hybrid DFT (HSE06) predicts that PbZrO4 [I41/a] has a HSE06 Fermi surface complexity factor for electrons of 0.9, an effective mass m* of electrons along the axis of smallest mass from the HSE06 hybrid functional of 0.41 mₑ, a HSE06 conduction-band effective mass in the heavy-mass direction of 0.57 mₑ, a minimum vertical separation between the two lowest conduction bands near the CBM (HSE06) of 1.41 eV, an assured Fermi surface complexity factor for electrons from HSE06 of 0.9 and an assured m*_DOS,e (HSE06) of 0.44 mₑ.